Computed values

- NbCu (P6_3/mmc, #194): PET-MAD-S 1.6 (machine-learned potential) (remark: doubtful: it relaxed to a cell whose proportions differ from the given one's by over 8%) unit cell volume (Z = 2) 65.77 Å³, volume per atom 16.44 Å³
- LaYCu2S2Te2 (Pc): DFT-PBEsol volume of the conventional unit cell 347.2 Å³, number of formula units Z 2
- MgZn5Ti12O30 (P1, #1): DFT-r2SCAN unit-cell volume 549.6 Å³, number of formula units Z 1
- YNbO4 (P2/c): DFT-PBEsol cell volume 144.3 Å³, number of formula units Z 2, volume per atom 12.02 Å³
- PdP2S6 (C2, #5): r2SCAN+D3(BJ) volume of the unit cell 373.1 Å³, number of atoms in the cell 18
- PbMg2Se2Te (Immm): DFT-r2SCAN conventional cell volume 310.8 Å³, number of atoms in the cell 12
- In4GaAs2Sb3 (R3m, #160): DFT-PBE unit cell volume (hexagonal axes) 977.9 Å³, number of formula units Z 3
- CdSnGePAs (P1): DFT (LDA) conventional cell volume (Z = 1) 114.7 Å³, volume per atom 22.95 Å³
- SrAl2HfO6 (P4/mmm, #123): PW91 cell volume V (Z = 1) 102.6 Å³
- Mn4GaAlC2 (P-6m2): SevenNet-0 (machine-learned potential) cell volume V 89.21 Å³, number of atoms in the cell 8
- MoC (Amm2, #38): DFT-r2SCAN unit cell volume 124.1 Å³, number of formula units Z 6
- Sc4Cu2AgGa (R-3m, #166): DFT-r2SCAN cell volume (hexagonal axes, 24 atoms) 436.6 Å³
- TiAl (P-6m2, #187): DFT-PBE unit cell volume 33.39 Å³, number of atoms in the cell 2
- Re2Co21B6 (Fm-3m, #225): DFT-r2SCAN unit-cell volume 1118 Å³, number of formula units Z 4, volume per atom 9.640 Å³
- Zr6PtPd (Pm-3, #200): DFT-PBEsol volume of the conventional unit cell 157.2 Å³, number of formula units Z 1, volume per atom 19.65 Å³
- InAl4P5 (I-4): DFT-PBEsol conventional cell volume 426.4 Å³, number of formula units Z 2, volume per atom 21.32 Å³